## Ag3ZnPt4La2 in C222, -1% biaxial strain in the (100) plane
r²SCAN results
largest Zn–ligand distance in the first coordination shell: 2.859 angstrom
perpendicular strain ε⊥ along the (100) normal: 1.143 %